Computed values

Tl<sub>3</sub>Mn<sub>2</sub>ScTe<sub>6</sub> (No. 12) | r2SCAN+rVV10 | DOS(E<sub>F</sub>) 0.39 per eV per atom
Ti<sub>8</sub>Al (No. 139) | r²SCAN | total magnetic moment per atom 0.00 μB per atom
Sr<sub>6</sub>YAl(BO<sub>3</sub>)<sub>6</sub> (No. 148), lithium dopant on a strontium site (Li<sub>Sr</sub>), optimal growth conditions for forming the defect | r2SCAN with HSE06 band edges (remark: further charges may be stable) | energy of formation for net charge 0 with the electron chemical potential at the VBM 1.85 eV | energy of formation for net charge -1 with the electron chemical potential at the VBM 3.54 eV
ZrPdSn (F-43m), (100) surface | r²SCAN (remark: may be polar) | surface formation energy 1.74 J/m^2
MgTl2SnS4 (I-42m) | PET-OMAD-S (machine-learned potential) | E<sub>f</sub> -0.65 eV atom⁻¹
RbCu<sub>2</sub>I<sub>3</sub> (No. 63), (131) surface | r2SCAN+rVV10 | surface formation energy 0.22 J/m^2
bixbyite In2O3 (Ia-3), S on O's site | HSE06 (remark: the host may rearrange around S_O(+6); S_O(+6) may not be converged; shallow levels aren't counted) | highest stable charge state 6 e
MgCdHgS<sub>3</sub> (No. 156), indium dopant on a cadmium site (In<sub>Cd</sub>) (site 1 of 2), sublattice concentration 1/8 | r²SCAN | unit cell dimension a 4.135 angstrom | lattice constant c 20.15 angstrom | mean dopant–neighbour distance over the 4 closest atoms 2.516 angstrom | ΔV/V (per-atom volumes) 0.770 %
chromium aluminum carbide MAX phase (No. 194), double counting: fixed, bands: pbesol, kelvin: 600 | PBEsol+DMFT at 600 K with a fixed double counting | magnetic-ion character at the poorer band edge in DMFT, set to 0 if gapless or if a wide band determines the gap 0.00 %
Pb2ZnSi2O7 (P-421m) | r2SCAN, of the electrons alone, at long wavelengths | double refraction 0.039 | refr. index 1.933
Ti8Nb2Rh (C2/m) | r²SCAN | G 43.3 GPa | elastic modulus (E) 117 GPa | Poisson's ratio 0.35 | volumetric mass density 6.01 g cm⁻³ | hydrostatic bulk modulus 129 GPa | universal elastic anisotropy index 0.27
C22H30N12O8Zn (P-1) | r2SCAN+rVV10 shifted to the HSE06 gap | absorption threshold for vertical transitions at α = 1 μm⁻¹ 4.51 eV | calculated excess of the optical onset over the energy gap 0.05 eV | absorption threshold for vertical transitions at α = 10 μm⁻¹ 4.54 eV | α at 589 nm (direct transitions only) 0.00 per μm | photovoltaic efficiency limit of a 0.5 μm film from direct optical transitions 0.0 %
Sr5O(PO4)3 (P63/m) | r²SCAN | rms atomic displacement of strontium per Cartesian direction at 0 K 0.041 angstrom | rms atomic displacement of phosphorus per Cartesian direction at 0 K 0.041 angstrom | rms atomic displacement of oxygen per Cartesian direction at 0 K 0.064 angstrom
15R-zinc sulfide (No. 160) | r2SCAN+SOC | SOC-induced valence-band spin splitting 0.00 meV | spin splitting Δ<sub>CB</sub> 0.00 meV
a-La<sub>18.18</sub>Hf<sub>18.18</sub>O<sub>63.64</sub> (at.%), silver interstitial (Ag<sub>i</sub>), avg. over sites | HSE06 (remark: this method missed its lab check; a learned potential made the glass; often inside a band) | vertical defect level above E<sub>v</sub>, charge state +2 to +3 -0.43 eV | vertical (Franck–Condon) +2 → +3 transition level below the CBM 5.78 eV | vertical defect level above E<sub>v</sub>, charge state +1 to +2 -0.23 eV | vertical (Franck–Condon) +1 → +2 transition level below the CBM 5.58 eV
quadruple perovskite YCu<sub>3</sub>Cr<sub>4</sub>O<sub>12</sub>, u: 9.0, double counting: following, bands: pbesol, kelvin: 600 | PBEsol+DMFT at 600 K with U = 9 eV | magnetic-ion character at the poorer band edge in DMFT, set to 0 if gapless or if a wide band determines the gap 0.00 %
LuScIn (P63/mmc) | r²SCAN | magnetization 0.12 T | electron spin polarisation at ε<sub>F</sub> 65 %
TiRhPtAl (No. 119) | PBEsol (remark: without LO-TO splitting) | top zone-centre optical mode 336 1/cm
BaSiTe<sub>3</sub> (No. 2) | HSE06+SOC | intrinsic σ/τ along the most conductive axis at 900 K 0.0029 ×10¹⁸ per Ω m s | electrical conductivity divided by relaxation time (undoped, second-best conducting axis, 900 K) 0.00098 ×10¹⁸ per Ω m s | σ/τ (no doping, third principal direction, T = 900 K) 0.00059 ×10¹⁸ per Ω m s
In<sub>2</sub>V<sub>2</sub>O<sub>7</sub> (No. 227) | r²SCAN | volumetric mass density 6.19 g cm⁻³ | formation energy ΔE<sub>cp</sub> relative to the most competing phases 87 meV/atom | cohesive energy per atom 5.29 eV atom⁻¹ | DOS(E<sub>F</sub>) 0.03 per eV per atom
Rb4SrNp3O12 (Im-3m) | r2SCAN+U | total magnetic moment per atom 0.00 μB per atom
TaNbS<sub>4</sub> (No. 6) | r2SCAN+rVV10 | modulus of the Nb atomic spin moment with SO coupling 0.46 μB
PbCd<sub>2</sub>UO<sub>6</sub> (No. 148) | r²SCAN | effective mass of holes in the a–b plane 2.2 m_0 | hole effective mass along the c axis 2.7 m_0
LiMgPtAs (No. 216) | r²SCAN | K<sub>0</sub> 100 GPa
zircon-type ScAsO4 (I41/amd) | the RPA on formation and cohesion (on r2SCAN's orbitals) (remark: from grey As) | E<sub>f</sub> (RPA) -2.56 eV atom⁻¹
Cr<sub>2</sub>GaGe (No. 129) | r²SCAN | atomic volume 15.3 A^3/atom
CaMnFeSi2 (I-4m2) | r²SCAN | relative change in magnetic moment per unit volumetric strain, (dM/M)/(dV/V) 1.17 | hydrostatic bulk modulus 84.4 GPa
MgMoFe<sub>4</sub> (No. 216) | r²SCAN | site-projected magnetic moment of Mg -0.10 μB | site-projected magnetic moment of Mo -1.31 μB | site-projected magnetic moment of Fe 2.48 μB
BaPb<sub>2</sub>IF<sub>5</sub> (No. 129) | r2SCAN shifted to the HSE06 gap+SOC | long-wavelength refractive index 2.02 | clamped-ion dielectric permittivity ε(∞) 4.07 | index of refraction at 589 nm 2.10 | zero-frequency electronic birefringence Δn(0) 0.066 | optical anisotropy Δn (589 nm) 0.092 | Abbe value 15
Ag<sub>2</sub>Ga<sub>3</sub>Al<sub>3</sub> (No. 12) | r²SCAN | absorption cross section per unit volume of a small sphere in water from 400 to 700 nm 5.7 μm²/μm³ | absorption cross section per unit volume of a small sphere in water from 700 to 1350 nm 1.6 μm²/μm³
ScVIr<sub>2</sub>Sb<sub>2</sub> (No. 31) | r²SCAN | minimum V–Ir interatomic distance 2.43 angstrom | minimum Ir–Sb interatomic distance 2.60 angstrom | minimum Sc–Ir interatomic distance 2.72 angstrom
NbNi<sub>2</sub>Pd (No. 59) | r²SCAN | DOS(E<sub>F</sub>) 0.64 per eV per atom